Al4ZrC4 [P-3m1]; DFT (PBE); cell volume V: 215.0 Å³; number of atoms in the cell: 18; volume per atom: 11.94 Å³
Ca4Cu3AgTe4F4 [I-42m]; PET-MAD-S 1.6+D3(BJ) (machine-learned potential); volume of the unit cell (Z = 2): 610.6 Å³
Pb₂CdTeO₆ [P2₁/c]; r2SCAN meta-GGA; unit cell volume (Z = 2): 283.2 Å³
Ga2AlP3 [Imm2]; MACE-MPA-0 (machine-learned potential); cell volume (Z = 2): 250.3 Å³
orthorhombic nickel diselenide; r2SCAN meta-GGA; unit cell volume: 107.2 Å³; number of formula units Z: 2
GaSiO₃ [P3̄1m]; PET-OMat-S (machine-learned potential); unit cell volume: 117.9 Å³; number of formula units Z: 2
CaPd6Bi [P4/mmm]; revTPSS; cell volume (Z = 1): 133.3 Å³
cubic BaTiO3 [Pm-3m]; vdW-DF-cx; cell volume: 63.54 Å³; number of atoms in the cell: 5
SmCoGa₄ [Cmcm]; DFT (PBE); unit-cell volume (24 atoms): 423.6 Å³; volume per atom: 17.65 Å³
alpha-titanium nitride iodide [Pmmn]; r2SCAN+rVV10; cell volume: 124.9 Å³; number of atoms in the cell: 6
PtCuGaMg [F4̄3m]; DFT (PBEsol); volume of the conventional unit cell (Z = 4): 229.6 Å³
L12 NbZn₃ [Pm3̄m]; MACE-MPA-0 (machine-learned potential); unit-cell volume (Z = 1): 61.39 Å³
SrKTlO2 [C2/m]; HSE06+D3(BJ); unit cell volume (Z = 4): 395.5 Å³
RbMn₃FeO₈ [Cm]; r2SCAN+U; unit cell volume: 286.0 Å³; number of atoms in the cell: 26
Ba3Sn2O7 [I4/mmm]; r2SCAN+rVV10; cell volume (24 atoms): 367.0 Å³
NaLi₂Bi₃S₆ [C2/m]; optB88-vdW; unit-cell volume (Z = 2): 549.2 Å³
LaIrPt [Imma]; optB88-vdW; unit cell volume (Z = 4): 239.5 Å³
MgAuZn [Imma]; optB86b-vdW; unit cell volume: 208.3 Å³; number of formula units Z: 4
RbAlS₂ [Ama2]; r2SCAN meta-GGA; unit cell volume: 506.9 Å³; number of atoms in the cell: 16
Rh₅Ga₃ [Cmmm]; r2SCAN meta-GGA; cell volume (16 atoms): 219.7 Å³
CoNi₂Ga [P4/mmm]; AM05; cell volume V (Z = 1): 43.85 Å³
B₃O₄F [Ama2]; r2SCAN meta-GGA; unit cell volume: 239.4 Å³; number of atoms in the cell: 32
SnSiGe₂ [P3m1]; DFT (PBE); cell volume: 104.1 Å³; number of formula units Z: 1; volume per atom: 26.02 Å³
NiCu₂Zn [P4/mmm]; DFT (PBEsol); unit cell volume (Z = 1): 45.58 Å³